Simulation summary

crystal; space group; theory; result
Rb8PaO6 (rubidium protactinium oxide); R-3, no. 148; r²SCAN+rVV10; "energy above hull 0.0 meV/atom; cohesive energy 3.93 eV/atom; states at Fermi level 0.12 per eV per atom; unenhanced Sommerfeld coefficient 4.2 mJ/(mol K²); density 3.74 g/cm³; formation energy with spin-orbit coupling -1.897 eV/atom"
Zr6RhS2; Pnnm; r²SCAN; "energy above hull 2 meV/atom; cohesive energy 6.09 eV/atom; states at Fermi level 0.71 per eV per atom; unenhanced Sommerfeld coefficient 14.94 mJ/(mol K²); density 6.77 g/cm³"
SrTiRhP2 (strontium titanium rhodium phosphide); I-4m2, no. 119; r²SCAN; "energy above hull 69 meV/atom; cohesive energy 4.93 eV/atom; states at Fermi level 0.40 per eV per atom; unenhanced Sommerfeld coefficient 4.75 mJ/(mol K²); density 5.14 g/cm³"
Ce3Pu2TaN6; C2/m; r²SCAN; "energy above hull 27 meV/atom; cohesive energy 6.19 eV/atom; states at Fermi level 0.67 per eV per atom; unenhanced Sommerfeld coefficient 19.0 mJ/(mol K²); density 11.19 g/cm³; formation energy with spin-orbit coupling -1.611 eV/atom"
Sr-Ta-Ir compound SrTa2Ir2; I4/mmm, no. 139; r²SCAN; "energy above hull 0.0 meV/atom; cohesive energy 6.93 eV/atom; states at Fermi level 0.56 per eV per atom; unenhanced Sommerfeld coefficient 6.55 mJ/(mol K²); density 13.01 g/cm³; formation energy with spin-orbit coupling -0.549 eV/atom"
Ti-Co-Pt compound Ti3Co2Pt; P4/mmm, no. 123; r²SCAN; "energy above hull 48 meV/atom; cohesive energy 5.42 eV/atom; states at Fermi level 0.89 per eV per atom; unenhanced Sommerfeld coefficient 12.54 mJ/(mol K²); density 8.89 g/cm³; formation energy with spin-orbit coupling -0.558 eV/atom"
CaPdP (calcium palladium phosphide); Pmc21, no. 26; r²SCAN; "energy above hull 0.0 meV/atom; cohesive energy 4.32 eV/atom; states at Fermi level 0.04 per eV per atom; unenhanced Sommerfeld coefficient 0.24 mJ/(mol K²); density 4.96 g/cm³"
Y-Mg-Ag compound YMg2Ag3; P4/mmm, no. 123; r²SCAN; "energy above hull 39 meV/atom; cohesive energy 2.92 eV/atom; states at Fermi level 0.42 per eV per atom; unenhanced Sommerfeld coefficient 6.00 mJ/(mol K²); density 6.38 g/cm³"